Simulation summary

- orthorhombic Cu2Se2SiTe2Zn [Fmm2, No. 42]: HISS unit cell volume 763.6 Å³, number of atoms in the cell 32
- rhombohedral BiO12Pm6 [R-3, No. 148]: r2SCAN unit cell volume (hexagonal axes) 872.1 Å³, number of formula units Z 3, volume per atom 15.30 Å³
- monoclinic CoSi2Ta2 [C2/m, No. 12]: LDA unit cell volume 270.0 Å³, number of atoms in the cell 20
- orthorhombic I2SnSr3 [Immm, No. 71]: r2SCAN+rVV10 unit cell volume (Z = 2) 477.1 Å³